Computed values

[GW (G₀W₀@PBE)] fluorite-type SrF2, at 12 GPa: calculated minimum direct band gap = 10.97 eV
[PW91] R-MnO2(001) surface, 7.0-Å-thick slab (remark: not the ground state): largest on-site spin moment = 2.808 μ_B
[PBE] monoclinic Mg2CdZnSe4 (space group Pm): calculated minimum direct band gap = 1.494 eV
[HSE06] triclinic CuWO4 (space group P-1): calculated E_g = 3.50 eV [experiment: band gap = 2.3 eV]